{"formula": "PtS", "sg": "P42/mmc", "case": "temperature: 300", "xc": "r2SCAN", "lattice thermal conductivity along c at 300 K by the Boltzmann equation in r2SCAN [W/(m K)]": 73.67}
{"formula": "NiAs-type MgSe", "case": "temperature: 300", "xc": "r2SCAN", "lattice thermal conductivity along c at 300 K by the Boltzmann equation in r2SCAN [W/(m K)]": 6.12, "rise in the lattice thermal conductivity in r2SCAN at 300 K with one isotope of each element [%]": 3.4}
{"formula": "La3YO6", "sg": "Ia-3", "case": "temperature: 300", "xc": "r2SCAN", "lattice thermal conductivity along c at 300 K by the Boltzmann equation in r2SCAN [W/(m K)]": 6.44}
{"formula": "ScAlF6", "sg": "R-3", "case": "temperature: 300", "xc": "r2SCAN", "lattice thermal conductivity along c at 300 K by the Boltzmann equation in r2SCAN [W/(m K)]": 6.90}
{"formula": "pyrite-type CdSe2", "sg": "Pa-3", "case": "temperature: 300", "xc": "r²SCAN+rVV10", "lattice thermal conductivity along c at 300 K by the Boltzmann equation in r2SCAN [W/(m K)]": 1.69}